DFT results

Within HSE06, cubic intermetallic V<sub>7</sub>Pd (Im-3m, cubic) is found to have an atomic volume of 13.1 Å3/atom.
hexagonal intermetallic PtPd (P-6m2, hexagonal) was studied in SCAN+rVV10, where its atomic volume equals 14.7 Å3/atom.
Within r2SCAN, Pb4SSeTe2 (C2) is found to have an atomic volume of 31.9 Å3/atom.
Within SevenNet-0 (machine-learned potential), monoclinic Zr<sub>4</sub>TeSe (C2/m, monoclinic) is found to have an atomic volume of 23.3 Å3/atom.
Within r2SCAN, tetragonal intermetallic Mg<sub>5</sub>IrPd<sub>4</sub> (P4/mmm, tetragonal) is found to have an atomic volume of 15.5 Å3/atom.
Within r2SCAN, hexagonal intermetallic ZrTi<sub>6</sub>Bi<sub>6</sub> (P6/mmm, hexagonal) is found to have an atomic volume of 21.6 Å3/atom.
Within PET-OMAD-S (machine-learned potential), Ti7MnGe4 (C2/m) (-0.8% biaxial strain in the (001) plane) is found to have an atomic volume of 15.0 Å3/atom.
Within PBEsol, tetragonal yttrium lutetium vanadium selenide YLuV<sub>2</sub>Se<sub>8</sub> (I-4, tetragonal) is found to have an atomic volume of 23.8 Å3/atom.
Within PBEsol, Sc4InGaN2 (P-6m2) is found to have an atomic volume of 16.1 Å3/atom.
Within optB86b-vdW, SiAsS (P-1) is found to have an atomic volume of 23.0 Å3/atom.
rhombohedral barium calcium silicide Ba<sub>2</sub>CaSi<sub>6</sub> (R-3, rhombohedral) was studied in PET-OMAD-S (machine-learned potential), where its atomic volume equals 23.5 Å3/atom.
Within r2SCAN, monoclinic Sr<sub>3</sub>IO<sub>7</sub> (Cm, monoclinic) is found to have an atomic volume of 15.5 Å3/atom.
hexagonal calcium zinc germanide CaZnGe (P6<sub>3</sub>/mmc, hexagonal) was studied in PET-OMAD-S (machine-learned potential), where its atomic volume equals 20.9 Å3/atom.
Within PET-MAD-S 1.6 (machine-learned potential), trigonal BaSrAl<sub>2</sub>Ga<sub>2</sub>O<sub>8</sub> (P-3, trigonal) (+1% biaxial strain in the (0001) plane) is found to have an atomic volume of 14.2 Å3/atom.
Within MACE-MPA-0 (machine-learned potential), monoclinic CdSbSe<sub>2</sub>Cl (C2/m, monoclinic) is found to have an atomic volume of 29.0 Å3/atom.
rhombohedral Cs<sub>8</sub>Au<sub>3</sub>Br<sub>4</sub>Cl (R-3m, rhombohedral) was studied in r2SCAN+rVV10, where its atomic volume equals 45.8 Å3/atom.